Calculated properties

Fe3Se4S2 (Pm) / HSE / calculated minimum vertical gap between the valence and conduction bands 1.53 eV / calculated band gap with SOC 1.52 eV